Simulation summary

| Formula | Space group | System | Theory | Result |
|---|---|---|---|---|
| TlCdFeF6 | P-31c | - | HSE06 | calculated Eg (direct) 3.96 eV; calculated SOC-corrected band gap 3.90 eV |
| BaO2 | C2/c | S on O's site | HSE06 | E(+/0) - E_VBM 0.97 eV; E_CBM - E(+/0) 4.02 eV |
| tetragonal Mo2Pt9Cu | P4/mmm, No. 123 | - | r2SCAN | density of states at the Fermi level with spin-orbit coupling 0.59 per eV per atom |
| tetragonal Y4Mg3Ni | P4/mmm, No. 123 | - | r2SCAN | interband contribution to ε2 at 0.5 eV 55; interband contribution to ε2 at 0.75 eV 36; interband contribution to ε2 at 1 eV 24; interband contribution to ε2 at 1.25 eV 21; interband contribution to ε2 at 1.5 eV 18; interband contribution to ε2 at 2 eV 13 |